ordered Sr0.5Ca0.5AlSiN3 (P1) (at 600 K) was studied in r²SCAN, where its lattice thermal conductivity (kL) equals 6.2 W/m·K, its κ_lat without phonon-isotope scattering equals 6.2 W/m·K, its phonon thermal conductivity for a grain size of 100 nm equals 4.1 W/m·K, its thermal diffusivity due to phonons equals 2.0 mm²/s, its isochoric heat capacity Cv equals 3.03 MJ/(m³ K) and its heat-capacity-weighted anharmonic phonon linewidth as a percentage of frequency equals 2.3.

Within r2SCAN+U, ilmenite-type NiMnO3 (R-3) (at 600 K) is found to have a lattice thermal conductivity (κl) along [100] of 11 W/m·K, a κL,b of 11 W/m·K and a phonon thermal conductivity parallel to c of 9.7 W/m·K.